Computed values

compound & symmetry & functional & result \\
\hline
monoclinic Nb2Co3B2 & C2/m & DFT-r2SCAN & Drude plasma frequency 2.98 eV; root-mean-square Fermi velocity 2.50 ×10⁵ m/s; ρλ 15.1 ×10⁻¹⁶ Ω m²; smallest principal plasma frequency 2.56 eV; maximum plasma frequency 3.47 eV; resistivity–mean free path product along the best axis 11.6 ×10⁻¹⁶ Ω m² \\
USbS & P4/nmm & DFT-r2SCAN & Drude plasma frequency 4.17 eV; root-mean-square Fermi velocity 5.61 ×10⁵ m/s; ρλ 25.5 ×10⁻¹⁶ Ω m²; smallest principal plasma frequency 0.62 eV; maximum plasma frequency 5.09 eV; resistivity–mean free path product along the best axis 17.6 ×10⁻¹⁶ Ω m² \\
rhombohedral Na4Np3TiS8 & R-3m & DFT-r2SCAN & Drude plasma frequency 0.29 eV; root-mean-square Fermi velocity 1.43 ×10⁵ m/s; ρλ 912 ×10⁻¹⁶ Ω m²; smallest principal plasma frequency 0.14 eV; maximum plasma frequency 0.34 eV; resistivity–mean free path product along the best axis 668 ×10⁻¹⁶ Ω m² \\
orthorhombic HfZrCo & Fmmm & DFT-r2SCAN & Drude plasma frequency 2.52 eV; root-mean-square Fermi velocity 2.44 ×10⁵ m/s; ρλ 20.2 ×10⁻¹⁶ Ω m²; smallest principal plasma frequency 2.43 eV; maximum plasma frequency 2.62 eV; resistivity–mean free path product along the best axis 19.1 ×10⁻¹⁶ Ω m² \\
tetragonal NbNiRh2 & P4/mmm & DFT-r2SCAN & Drude plasma frequency 4.43 eV; root-mean-square Fermi velocity 5.14 ×10⁵ m/s; ρλ 14.3 ×10⁻¹⁶ Ω m²; smallest principal plasma frequency 4.00 eV; maximum plasma frequency 4.62 eV; resistivity–mean free path product along the best axis 13.1 ×10⁻¹⁶ Ω m² \\
Y2Ir4SnGe3 & P-4m2 & DFT-r2SCAN & Drude plasma frequency 3.90 eV; root-mean-square Fermi velocity 4.85 ×10⁵ m/s; ρλ 16.8 ×10⁻¹⁶ Ω m²; smallest principal plasma frequency 2.58 eV; maximum plasma frequency 4.41 eV; resistivity–mean free path product along the best axis 13.4 ×10⁻¹⁶ Ω m² \\
cubic YPdCuSn & F-43m & DFT-r2SCAN & Drude plasma frequency 4.62 eV; root-mean-square Fermi velocity 6.92 ×10⁵ m/s; ρλ 16.5 ×10⁻¹⁶ Ω m² \\
monoclinic Ba4CuAu & P2_1/c & DFT-r2SCAN & Drude plasma frequency 2.24 eV; root-mean-square Fermi velocity 3.18 ×10⁵ m/s; ρλ 34.1 ×10⁻¹⁶ Ω m²; smallest principal plasma frequency 1.77 eV; maximum plasma frequency 2.60 eV; resistivity–mean free path product along the best axis 26.8 ×10⁻¹⁶ Ω m² \\
hexagonal Zr3NiRu2Ga3 & P-62m & DFT-r2SCAN & Drude plasma frequency 3.34 eV; root-mean-square Fermi velocity 3.33 ×10⁵ m/s; ρλ 16.0 ×10⁻¹⁶ Ω m²; smallest principal plasma frequency 2.21 eV; maximum plasma frequency 4.87 eV; resistivity–mean free path product along the best axis 7.65 ×10⁻¹⁶ Ω m² \\
tetragonal YNi3Si3 & I4/mmm & DFT-r2SCAN & Drude plasma frequency 4.91 eV; root-mean-square Fermi velocity 5.84 ×10⁵ m/s; ρλ 12.4 ×10⁻¹⁶ Ω m²; smallest principal plasma frequency 3.26 eV; maximum plasma frequency 5.55 eV; resistivity–mean free path product along the best axis 9.72 ×10⁻¹⁶ Ω m² \\
orthorhombic Sr2Pt2Ag & Immm & DFT-r2SCAN & Drude plasma frequency 4.21 eV; root-mean-square Fermi velocity 7.21 ×10⁵ m/s; ρλ 21.1 ×10⁻¹⁶ Ω m²; smallest principal plasma frequency 3.33 eV; maximum plasma frequency 5.22 eV; resistivity–mean free path product along the best axis 15.2 ×10⁻¹⁶ Ω m² \\
B2 LaMg & - & DFT-r2SCAN & Drude plasma frequency 3.63 eV; root-mean-square Fermi velocity 3.80 ×10⁵ m/s; ρλ 15.9 ×10⁻¹⁶ Ω m² \\